Calculated properties

compound	space group	functional	mean longitudinal polar phonon [meV]
BaCaZnSe₃	Cmcm, no. 63	r2SCAN+rVV10 and r2SCAN	22
ZnAl₂SeS₃	P1, no. 1	r2SCAN meta-GGA	45
MgInGaSe₄	I-4, no. 82	r2SCAN+rVV10 and r2SCAN	28
double perovskite Sr₂CoNbO₆	Fm-3m, no. 225	r2SCAN+U	73
NaSnP	P6₃mc, no. 186	r2SCAN+rVV10 and r2SCAN	29
praseodymium orthotantalate	P2₁/c, no. 14	r2SCAN meta-GGA	70
CaTi4(PO4)6	R-3	r2SCAN meta-GGA	83
Cd₂TeS	P-4m2, no. 115	r2SCAN+rVV10 and r2SCAN	29